Task: estimate the DFT (r2SCAN) result for NbV2B in Cmcm.
Answer: shear modulus μ 122 GPa, E 311 GPa, transverse contraction ratio 0.27, ρ$_{calc}$ 6.82 g/cc, bulk modulus B 226 GPa and universal anisotropy 0.07

Task: estimate the DFT (r2SCAN) result for V6CrRh in Cmmm.
Answer: shear modulus μ 66.3 GPa, E 177 GPa, transverse contraction ratio 0.34, ρ$_{calc}$ 7.38 g/cc and bulk modulus B 179 GPa

Q: What does DFT (r2SCAN) give for monoclinic La$_4$RuPt in C2/c?
A: The shear modulus μ is 11.4 GPa, the E is 30.2 GPa, the transverse contraction ratio is 0.32, the ρ$_{calc}$ is 7.35 g/cc, the bulk modulus B is 23.7 GPa and the universal anisotropy is 2.0.

Q: What does r2SCAN+rVV10 give for monoclinic GeAsP in P2$_1$?
A: The shear modulus μ is 29.0 GPa, the E is 67.9 GPa, the transverse contraction ratio is 0.17, the ρ$_{calc}$ is 4.40 g/cc, the bulk modulus B is 25.3 GPa and the universal anisotropy is 3.2.

Task: estimate the DFT (r2SCAN) result for TbCu4Al8 in I4/mmm.
Answer: shear modulus μ 73.4 GPa, E 181 GPa, transverse contraction ratio 0.24, ρ$_{calc}$ 5.37 g/cc, bulk modulus B 114 GPa and universal anisotropy 0.03

Task: estimate the DFT (r2SCAN) result for tetragonal Y$_2$ZrPt$_9$ in P4/mmm.
Answer: shear modulus μ 85.5 GPa, E 225 GPa, transverse contraction ratio 0.31, ρ$_{calc}$ 16.6 g/cc, bulk modulus B 201 GPa and universal anisotropy 0.31

Task: estimate the DFT (r2SCAN) result for tetragonal FeCu$_2$Al$_4$ in I4/mmm.
Answer: shear modulus μ 75.1 GPa, E 186 GPa, transverse contraction ratio 0.24, ρ$_{calc}$ 4.93 g/cc, bulk modulus B 119 GPa and universal anisotropy 0.48

Q: What does DFT (r2SCAN) give for orthorhombic SrNiC$_2$ in Amm2?
A: The shear modulus μ is 71.9 GPa, the E is 176 GPa, the transverse contraction ratio is 0.23, the ρ$_{calc}$ is 5.04 g/cc, the bulk modulus B is 103 GPa and the universal anisotropy is 0.61.

Task: estimate the DFT (r2SCAN) result for hexagonal Hf$_2$InN in P6$_3$/mmc.
Answer: shear modulus μ 96 GPa and E 240 GPa

Task: estimate the DFT (r2SCAN) result for SrZn2Al6 in P4/mmm.
Answer: shear modulus μ 31.4 GPa, E 82.1 GPa, transverse contraction ratio 0.31, ρ$_{calc}$ 3.81 g/cc, bulk modulus B 71.1 GPa and universal anisotropy 0.58

Q: What does r2SCAN+rVV10 give for orthorhombic Sr$_2$YInTe$_5$ in Cmc2$_1$?
A: The shear modulus μ is 19.1 GPa, the E is 48.6 GPa, the transverse contraction ratio is 0.27, the ρ$_{calc}$ is 5.53 g/cc, the bulk modulus B is 34.9 GPa and the universal anisotropy is 0.35.

Task: estimate the DFT (r2SCAN) result for Fe2Co3Si in Cmmm.
Answer: shear modulus μ 118 GPa and E 298 GPa

Task: estimate the DFT (r2SCAN) result for tetragonal Pt$_2$CuGa in P4/mmm.
Answer: shear modulus μ 78.0 GPa, E 208 GPa, transverse contraction ratio 0.34, ρ$_{calc}$ 15.6 g/cc, bulk modulus B 212 GPa and universal anisotropy 0.40

Task: estimate the DFT (r2SCAN) result for NiAs-type titanium monoantimonide in P6$_3$/mmc.
Answer: shear modulus μ 48 GPa and E 122 GPa

Q: What does DFT (r2SCAN) give for orthorhombic La$_3$Pt$_4$Sn$_4$ in Immm?
A: The shear modulus μ is 38.9 GPa, the E is 104 GPa, the transverse contraction ratio is 0.34, the ρ$_{calc}$ is 10.9 g/cc, the bulk modulus B is 105 GPa and the universal anisotropy is 0.38.

Task: estimate the DFT (r2SCAN) result for orthorhombic Mn$_3$Pd$_3$Pt$_2$ in Cmmm.
Answer: shear modulus μ 70.6 GPa, E 186 GPa, transverse contraction ratio 0.31, ρ$_{calc}$ 12.3 g/cc, bulk modulus B 167 GPa and universal anisotropy 1.0

Task: estimate the DFT (r2SCAN) result for tetragonal WRe in P4/nmm.
Answer: shear modulus μ 161 GPa and E 417 GPa

Task: estimate the DFT (r2SCAN) result for triclinic SnWMo$_2$O$_8$ in P$\bar{1}$.
Answer: shear modulus μ 109 GPa and E 283 GPa

Task: estimate the DFT (r2SCAN) result for hexagonal Zr$_2$InN in P6$_3$/mmc.
Answer: shear modulus μ 86 GPa and E 216 GPa

Task: estimate the DFT (r2SCAN) result for Rh40Be19Si21 in I4/m.
Answer: shear modulus μ 103 GPa and E 273 GPa

Task: estimate the DFT (r2SCAN) result for MgCuIn4 in I4/mcm.
Answer: shear modulus μ 24.5 GPa, E 64.0 GPa, transverse contraction ratio 0.31, ρ$_{calc}$ 6.85 g/cc, bulk modulus B 55.0 GPa and universal anisotropy 0.09

Q: What does r2SCAN+rVV10 give for orthorhombic Ba$_2$HoInSe$_5$ in Cmc2$_1$?
A: The shear modulus μ is 23.4 GPa, the E is 59.0 GPa, the transverse contraction ratio is 0.26, the ρ$_{calc}$ is 5.93 g/cc, the bulk modulus B is 40.1 GPa and the universal anisotropy is 0.48.

Q: What does DFT (r2SCAN) give for hexagonal Sc$_6$AlSb$_2$ in P$\bar{6}$2m?
A: The shear modulus μ is 41.8 GPa, the E is 105 GPa, the transverse contraction ratio is 0.26, the ρ$_{calc}$ is 4.28 g/cc, the bulk modulus B is 73.2 GPa and the universal anisotropy is 0.05.

Q: What does DFT (r2SCAN) give for cubic Sc$_6$Pd$_6$CuAl$_{16}$ in Fm$\bar{3}$m?
A: The shear modulus μ is 70 GPa and the E is 175 GPa.